DFT results

When Ga₃AlAs₄ (P3m1) is calculated with r2SCAN+rVV10, the elastic shear modulus is 46 GPa and the E-modulus is 115 GPa.